Calculated properties

1. RbK4LiAs2 (R-3m): LAK CBM effective mass 0.19 m₀
2. BaNiNpS3 (Cmcm): DFT (r2SCAN) CBM effective mass 0.66 m₀
3. triclinic C<sub>7</sub>H<sub>6</sub>S<sub>5</sub> (P-1): r2SCAN+rVV10 CBM effective mass 2.00 m₀
4. cubic Cs<sub>2</sub>F<sub>6</sub>LaRb (Fm-3m): hybrid DFT (HSE06) CBM effective mass 0.50 m₀
5. rhombohedral manganese monoselenide (R-3m): DFT (LDA) (remark: doubtful) CBM effective mass 1.29 m₀
6. monoclinic AgGe<sub>2</sub>InO<sub>6</sub> (C2/c): DFT (r2SCAN) CBM effective mass 0.30 m₀
7. monoclinic BrClF<sub>4</sub>HfK<sub>2</sub> (Cm): hybrid DFT (HSE06) CBM effective mass 2.27 m₀
8. rhombohedral BiGaMg<sub>2</sub>O<sub>6</sub> (R3): AM05 CBM effective mass 0.34 m₀